Calculations on Fe6P2H (#225) with r²SCAN yield a total spin moment of 17.04 μB/formula unit.
Calculations on EuSe2 (Immm) with GGA-PBEsol (remark: another spin order may be lower) yield a total spin moment of 6.00 μB/formula unit.